{"formula": "Cr₂B₃", "sg": "Cmcm", "xc": "DFT-r2SCAN", "net magnetic moment [μB/formula unit]": 0.00}
{"formula": "Mg₂Cd", "sg": "Pnma", "xc": "DFT-r2SCAN", "total magnetization per formula unit [Bohr magnetons]": 0.00}